Within HSE06, orthorhombic TaSi2CGe2 (Imm2) is found to have a cell volume V (12 atoms) of 212.3 Å³. Within r2SCAN, monoclinic Ca8Ni3Pt (Pm) is found to have a unit-cell volume of 351.7 Å³ and a number of atoms in the cell of 12. Within r²SCAN+rVV10, tetragonal Rb3I2 (I4/m) is found to have a cell volume (Z = 4) of 1118 Å³. Within PET-OMAD-S (machine-learned potential), monoclinic Ga4Al4AsPSb6 (Cm) is found to have a unit-cell volume of 863.9 Å³ and a number of atoms in the cell of 32.